Within DFT (r2SCAN), orthorhombic K2Mg3H8 (potassium magnesium hydride) (#65) is found to have a volume of the conventional unit cell (26 atoms) of 319.0 Å³.

Within DFT (r2SCAN), monoclinic Ho2CrO6 (holmium chromium oxide) (#15) is found to have a unit cell volume of 897.1 Å³, a number of atoms in the cell of 72 and a volume per atom of 12.46 Å³.